Calculated properties

[r2SCAN+rVV10] YBO3(100)/AgInS2(101) junction: work of separation (WoS) = 1.14 J m⁻², minimum atom–atom distance between film and substrate = 2.14 Å, interface dipole potential step ΔV = -1.88 eV
[r2SCAN+rVV10] P213 RhSi(100) on Pnma GeSe(100) (remark: this method failed a lab check: work of separation): work of separation (WoS) = 0.998 J m⁻²
[r2SCAN+rVV10] Rh(111) on top of orthorhombic perovskite-type CaZrO3(001) (remark: this method failed a lab check: a work of adhesion's change between two substrates): interfacial cleavage energy = 1.57 J m⁻², work of adhesion Wad (at most 2γ_metal) = 1.57 J m⁻², equilibrium wetting angle θeq = 114 deg
[r2SCAN+rVV10] Ir(111)/YAg(100) junction, fit 2: work of separation (WoS) = 4.52 J m⁻², minimum atom–atom distance between film and substrate = 2.59 Å, CPD = 2.26 eV
[r2SCAN+rVV10] SrSe(100)/InSb(110) junction: work of separation (WoS) = 0.419 J m⁻², minimum atom–atom distance between film and substrate = 2.84 Å, interface dipole potential step ΔV = -1.05 eV
[r2SCAN+rVV10] Ir(111)/tetragonal ZrO2(101) junction (remark: this method failed a lab check: work of separation): work of separation (WoS) = 1.58 J m⁻²
[r2SCAN+rVV10] W(110) on top of N-terminated ε-Fe2N-type Ta2N(11−21): interfacial cleavage energy = 3.91 J m⁻², work of adhesion Wad (at most 2γ_metal) = 3.91 J m⁻², equilibrium wetting angle θeq = 90.0 deg, interlayer distance at the interface = 1.39 Å
[r2SCAN+rVV10] Ti2AlC(0001)/CuBSe2(101) junction (remark: this method failed a lab check: work of separation): work of separation (WoS) = 2.84 J m⁻²
[r2SCAN+rVV10] bilayer NbF4: reversible work of separation per unit interface area = 0.428 J m⁻², van der Waals gap (nucleus to nucleus) = 0.134 Å
[r2SCAN+rVV10] Na2Te(111)/CaMg2N2(0001) junction: work of separation (WoS) = 0.35 J m⁻², minimum atom–atom distance between film and substrate = 2.74 Å, interface dipole potential step ΔV = -0.49 eV
[r2SCAN+rVV10] Cu3Al(100)/NiSi2(111) junction: work of separation (WoS) = 2.41 J m⁻², minimum atom–atom distance between film and substrate = 2.23 Å, CPD = 0.287 eV
[r2SCAN+rVV10] Sc5Ge3(0001)/SrZn2P2(0001) junction (remark: this method failed a lab check: work of separation): work of separation (WoS) = 2.10 J m⁻²